Simulation summary

At the ensemble Monte Carlo (on r2SCAN's valleys corrected by HSE06) level, CuPt-ordered InGaP2 (space group R3m) shows a percentage fall in electron velocity from its maximum on doubling the field of 27 %, a peak electron drift velocity of 2.21 10⁷ cm/s, an E-field to attain 90% of max. electron velocity of 11 kV/cm, a Monte Carlo electron mobility along the field of 3800 cm² V⁻¹ s⁻¹, an electric field at peak electron drift velocity of 15 kV/cm and an average carrier energy for electrons under a 100 kV/cm applied field of 0.693 eV.